Simulation summary

[DFT (r2SCAN)] Ba4PtAg3 [Pmm2]: elastic constant (C44) = 15.6 GPa, elastic constant (C55) = 12.5 GPa, elastic constant (C66) = 15.3 GPa
[DFT (r2SCAN)] Y6P5Br [C2/m]: colour CIELAB (L*) = 60, colour CIELAB (a*) = -3, colour CIELAB (b*) = -4, colour CIELAB (C*) = 5
[DFT (r2SCAN)] TmAgPb [P-62m]: states at Fermi level with spin-orbit coupling = 0.11 per eV per atom
[DFT (r2SCAN)] SrNiO3 (strontium nickelate) [P63mc] (remark: doubtful): hole mass (harmonic mean over directions) = 1.793 m_e
[DFT (r2SCAN)] IrPdSb4 [P21/c]: field gradient Vzz (Pd) = -1.86 ×10²¹ V/m², field gradient's asymmetry (Pd) = 0.83, quadrupole coupling size (Pd) = 29.7 MHz, highest NQR line (Pd) = 8.08 MHz
[DFT (r2SCAN)] La3Ta0.7Sb0.3O7 [Cmcm], random alloy: volume = 15.0 Å³/atom
[r2SCAN+rVV10] CsRb2PdCl5 [P4/mbm]: field gradient Vzz (Cs) = -3.50 ×10²¹ V/m², field gradient's asymmetry (Cs) = 0.00, quadrupole coupling size (Cs) = 0.291 MHz, highest NQR line (Cs) = 0.062 MHz, field gradient Vzz (Rb) = -4.58 ×10²¹ V/m², field gradient's asymmetry (Rb) = 0.00
[DFT (r2SCAN)] Zn2Sn [Cmcm]: interband ε2 (3 eV) = 10, interband ε2 (5 eV) = 2.0